Fe2OCl4 in C2/m, monoclinic
functional: HSE06 hybrid DFT
volume of the conventional unit cell (14 atoms): 374.8 Å³
volume per atom: 26.77 Å³

La11Sn10 in I4/mmm
functional: r2SCAN meta-GGA
volume of the conventional unit cell: 2754 Å³
number of atoms in the cell: 84
volume per atom: 32.79 Å³

LiNiGa2 in Fm-3m, cubic
functional: vdW-DF2
volume of the conventional unit cell (16 atoms): 235.8 Å³

BaPdSnS4 in I4/mcm
functional: r2SCAN meta-GGA
volume of the conventional unit cell (Z = 4): 764.7 Å³

MgZrPt4Ga2 in Amm2, orthorhombic
functional: PET-OMAD-S (machine-learned potential)
volume of the conventional unit cell (Z = 2): 259.0 Å³

rock-salt cesium fluoride
functional: PBE+SOC
volume of the conventional unit cell: 222.4 Å³
number of atoms in the cell: 8

Zn2Ga2Sn in P-3m1
functional: PET-OMat-S (machine-learned potential)
volume of the conventional unit cell (Z = 1): 104.8 Å³

cobalt niobate in P42/mnm, tetragonal
functional: DFT (PBE)
volume of the conventional unit cell: 210.9 Å³
number of atoms in the cell: 18

Ba2WO5 in Cmc21, orthorhombic
functional: r2SCAN meta-GGA
volume of the conventional unit cell: 572.2 Å³
number of atoms in the cell: 32

ordered Hf0.5Ti0.5Zr2Ga2 in P4/m, tetragonal
functional: HISS
volume of the conventional unit cell: 193.0 Å³
number of atoms in the cell: 10

RbLiTiF6 in P312, trigonal
functional: r2SCAN meta-GGA
volume of the conventional unit cell (9 atoms): 141.8 Å³
volume per atom: 15.76 Å³

Li5(B2H7)2(BH4)3 in Cmmm, orthorhombic
functional: r2SCAN meta-GGA
volume of the conventional unit cell (Z = 8): 2748 Å³

Cs2TiBr4Cl2 in I4/mmm, tetragonal
functional: MS1
volume of the conventional unit cell (Z = 2): 646.4 Å³

Ruddlesden–Popper Sr3Ti2O7 in I4/mmm
functional: SevenNet-0+D3(BJ) (machine-learned potential)
volume of the conventional unit cell: 311.1 Å³
number of atoms in the cell: 24

indium monosulfide in C2/m, monoclinic
functional: DFT-LDA
volume of the conventional unit cell (Z = 4): 175.2 Å³

Ag2ZnSe4 in I41/a
functional: r2SCAN meta-GGA
volume of the conventional unit cell (Z = 4): 612.9 Å³